DFT results

DFT-r2SCAN predicts that Al$_2$CuRh$_4$Mn [P4/mmm, no. 123] has a number of electrons in occupied 3p states per Al atom of 2.2 and a centre of gravity of the occupied Al 3p states with respect to the Fermi energy of -3.76 eV.